Simulation summary

Calculations on Sc2MgIn5 in Pbam with DFT (r2SCAN) yield an unscreened Drude plasma frequency ħω_p of 4.68 eV, a smallest principal value of unscreened ħω_p of 4.40 eV, an energy of the lowest-lying plasmon of 12.35 eV, a −ε′/ε″ (633 nm) of 0.46, a solar absorptivity of the opaque material of 36 % and a fraction of daylight transmitted by a 10-nm-thick film of 17 %.
With r2SCAN+rVV10, we obtain for a film of Ir(001) on BaSO4(001) a film–substrate separation of 2.16 Å.
With DFT (r2SCAN), we obtain for Li4Tl3Sn in I4/mmm a real part ε1 of the complex permittivity for 633 nm light of -26 and an imaginary part of the relative permittivity at 633 nm of 6.6.
With DFT (r2SCAN), we obtain for CeCu2Zn3 in P6/mmm a real part ε1 of the complex permittivity for 633 nm light of -11 and an imaginary part of the relative permittivity at 633 nm of 16.
With r2SCAN+rVV10, we obtain for Cs3KH4 in Cmmm an energy above the hull (EAH) of 22 meV/atom, an atomisation energy per atom of 1.86 eV/atom and a D_calc of 3.17 g/cm3.
With DFT (r2SCAN), we obtain for TiNb(PO4)3 in R3c (remark: signs depend on the cell's orientation) an optical-phonon contribution to the Pockels tensor element r51 of 0.30 pm/V, an optical-phonon contribution to the Pockels tensor element r13 of 0.29 pm/V, an optical-phonon contribution to the Pockels tensor element r22 of 0.32 pm/V and an optical-phonon contribution to the Pockels tensor element r33 of -0.19 pm/V.
Calculations on As vacancy in Ca8AsP3I4 in R-3m with r2SCAN+rVV10 with HSE06 band edges (remark: further charges may be stable) yield a zero-phonon energy for electron capture at a centre of charge +2 of 1.34 eV, a lattice reorganization energy λ (e⁻ capture, initial q = +2) of 0.42 eV, a mean energy of the phonons coupled to electron capture by a center of charge +2 of 24 meV, a lower-bound Huang-Rhys factor for capture of an electron by the defect with charge +2 of 17.2, a classical ΔEb for nonradiative electron capture at charge +2 of 0.51 eV and a peak emission energy Eem for electron capture at charge +2 (if radiative) of 0.92 eV.
With r2SCAN + spin-orbit coupling, we obtain for samarium ditelluride in P4/nmm (remark: The undoped crystal's own electrons and holes change the coefficient by 10 μV/K or more up to 10²⁰ per cm³ at 300 K, up to 10²¹ at 600 K and up to 10²¹ at 900 K, and the second set's often at heavier doping and lower temperature too. Those values hang on the overlap, and on giving electrons and holes the same relaxation time. r2SCAN can close a real gap) a conductivity-to-relaxation-time ratio (undoped, a direction, 300 K) of 650 ×10¹⁸ per Ω m s, a conductivity-to-relaxation-time ratio (undoped, a direction, 600 K) of 650 ×10¹⁸ per Ω m s, a conductivity-to-relaxation-time ratio (undoped, a direction, 900 K) of 650 ×10¹⁸ per Ω m s, an intrinsic c-axis conductivity normalised by the relaxation time τ at room temperature of 4.9 ×10¹⁸ per Ω m s, an intrinsic c-axis conductivity normalised by the relaxation time τ at 600 K of 5.0 ×10¹⁸ per Ω m s and an intrinsic c-axis conductivity normalised by the relaxation time τ at 900 K of 5.2 ×10¹⁸ per Ω m s.
With r2SCAN and HSE06, we obtain for BaRuO4 in P2_1/c a vibrational frequency with the highest IR intensity of 754 cm⁻¹, a band strength A of the most intense IR absorption of 601 km/mol, a sum of IR intensities of 3140 km/mol and a wavenumber of the highest-lying longitudinal polar phonon of 867 cm⁻¹.
Calculations on NbWAl2Rh2 in Imm2 with HSEsol yield a volume of 14.4 Å³ per atom.
With r2SCANh, we obtain for TbPO4 in I41/amd a bulk modulus B0 of 157 GPa.
Calculations on K2PaNp2Se6 in C2/m with r2SCAN+rVV10 yield a dNN(Pa–Se) of 2.87 Å, a dNN(Np–Se) of 2.94 Å and a dNN(K–Se) of 3.31 Å.
Calculations on Eu2IrGa3 in P6_3/mmc with DFT (r2SCAN) yield a magnitude of e²qQ/h at the Ga site of 35.0 MHz and a position of the highest-frequency peak in the gallium NQR spectrum of 17.5 MHz.
Calculations on Ta2O3Cl3 in Amm2 with HSEsol yield a formation energy per atom of -2.25 eV/atom.
Calculations on Ni(001) on CuAlO2(01−12) (delafossite structure) with r2SCAN+rVV10 (remark: this method failed a lab check: a work of adhesion's change between two substrates) yield a work of separation of 1.80 J m⁻², a metal–substrate work of adhesion Wa (not exceeding 2σ_metal) of 1.80 J m⁻² and a θc of 112 deg.
Calculations on Sm2Co15Ga2 in R-3m with DFT (r2SCAN) (remark: metallic, and in good metals electrons carry most of the heat) yield a ratio of bulk modulus to shear modulus of 2.75, a longitudinal sound velocity of 5.13 km s⁻¹, a shear-wave speed cs of 2.54 km s⁻¹, an average sound velocity of 2.85 km s⁻¹, a Debye temperature of 360 K and a κL,min of 1.0 W/(m·K).